orthorhombic Ba3Au4In4 [Immm, #71] | r²SCAN | atomic volume 29 Å³ per atom
(0 0 1)-oriented tetragonal LaPdGa6 surface [P4/mmm, #123], terminated by a half layer of La over Ga | r²SCAN | outward relaxation of surface La atoms relative to the slab center -0.37 Å
hexagonal MgZr5Sn3 [P63/mcm, #193] | r²SCAN | elastic constant C11 184 GPa | elastic constant C12 91.3 GPa | elastic constant C13 47.1 GPa | elastic constant C33 210 GPa | elastic constant C44 36.9 GPa
orthorhombic Ca2CoRhSn4 [Amm2, #38] | r²SCAN | elastic constant C11 110 GPa | elastic constant C12 73.2 GPa | elastic constant C13 32.4 GPa | elastic constant C22 126 GPa | elastic constant C23 28.6 GPa | elastic constant C33 91.7 GPa
tetragonal Mg4TeSe2S [P-4m2, #115], V(Te)^0, tellurium-rich environment | r²SCAN+rVV10 | ΔEf 3.5 eV
triclinic Ca3LaCr2Ti2O12 [P1, #1] | r²SCAN+U shifted to the HSE06 gap | refractive index n for 589 nm light polarised at 42° to the c axis 1.05 | refractive index n for 589 nm light polarised at 48° to the c axis 1.40 | principal refractive index at 589 nm (44° from a) 2.28
hexagonal Sc3InN2 [P63/mmc, #194] | r²SCAN with the coupling to phonons | Sommerfeld coefficient γ (r2SCAN, SOC-corrected where applicable) 6.33 mJ/(mol K²)
orthorhombic BaMg2Ti2O7 [Imm2, #44] | r²SCAN (remark: has imaginary modes) | wavenumber of the most imaginary phonon mode -155 cm-1 | highest lattice vibrational frequency 796 cm-1 | maximum longitudinal phonon frequency at the Gamma point 783 cm-1